Simulation summary

compound & symmetry & system & theory & remark & magnetic moment [μB per atom] \\
\hline
orthorhombic Zr$_2$Ge$_3$ & Imma & - & r²SCAN & - & 0.00 \\
In3SbTe2 & Immm & - & r2SCAN+rVV10 & - & 0.00 \\
hexagonal Na$_3$Li$_2$Cu$_3$Ti$_4$O$_{12}$ & P$\bar{6}$2m & - & r2SCAN+U & - & 0.00 \\
monoclinic KMnI$_3$ & P2$_1$/c & - & HSE06 & - & 0.00 \\
rhombohedral Li$_2$TiO$_2$ & R3m & - & r²SCAN & - & 0.00 \\
baddeleyite-type niobium oxynitride & P2$_1$/c & - & rev-vdW-DF2 & - & 0.00 \\
trigonal Fr$_2$PuF$_6$ & P$\bar{3}$m1 & - & r²SCAN & - & 0.44 \\
B2 ScIr & Pm-3m & - & PBEsol & - & 0.00 \\
monoclinic MnFe$_2$SiGe & P2/m & - & HSEsol & - & 1.72 \\
orthorhombic ScVO$_3$ & Ibca & - & r2SCAN+U & the magnetic order is undecided & 0.40 \\
hexagonal MoNi$_2$P$_3$ & P$\bar{6}$m2 & - & r2SCAN+rVV10 & - & 0.00 \\
trigonal Mg$_4$SnB$_2$ & P$\bar{3}$m1 & - & r²SCAN & - & 0.00 \\
tetragonal Ti$_5$Zn$_4$Al & P4/mmm & - & HSE06 & - & 0.47 \\
orthorhombic Ti$_3$Cu$_4$Ge$_4$ & Immm & - & r²SCAN & - & 0.13 \\
monoclinic RuCo$_2$Ni$_2$ & C2/m & (100) surface plane, 10.8 Å film & PBEsol & - & 0.88 \\
orthorhombic YFeB$_2$ & Pnma & - & r²SCAN & - & 0.00 \\
orthorhombic NaGa$_3$(N$_3$)N$_3$ & Pmn2$_1$ & - & r²SCAN & - & 0.00 \\
rhombohedral GdPb$_3$ & R$\bar{3}$m & - & HISS & - & 1.81 \\
BaMg2Ag & R3m & - & r²SCAN & - & 0.07 \\
2D layered perovskite cesium antimony iodide & - & - & r2SCAN+rVV10 & - & 0.00 \\
tetragonal La$_2$CuTi$_3$O$_{10}$ & I$\bar{4}$m2 & - & r2SCAN+U & - & 0.00 \\
triclinic Cu$_2$HgO$_4$ & P$\bar{1}$ & - & r²SCAN & - & 0.00 \\
pseudobrookite ferric titanate & - & - & r2SCAN+U & - & 0.00 \\
hexagonal Er$_5$Al & P$\bar{6}$2m & - & r2SCAN+rVV10 & 4f moments left out; the magnetic order is undecided & 0.11 \\
BAsO3Se & P21 & - & r²SCAN & - & 0.00 \\
K2UPu2S6 & C2/m & - & r2SCAN+rVV10 & - & 1.09 \\
tetragonal TiVMoO$_6$ & P4$_2$nm & - & r2SCAN+U & - & 0.00 \\
orthorhombic Cs$_2$TiS$_3$ & Cmcm & - & r2SCAN+rVV10 & - & 0.00 \\
monoclinic MnV$_5$Cl$_{12}$ & C2/m & - & r2SCAN+U+rVV10 & - & 0.00 \\
tetragonal GdRh$_2$Si$_2$ & I4/mmm & - & LDA & in its own antiferromagnetic order & 0.00 \\
Zn2MoO5 & P21/m & - & r²SCAN & - & 0.00 \\
tetragonal ZnSb$_3$O$_8$ & P$\bar{4}$2$_1$m & - & r²SCAN & - & 0.00 \\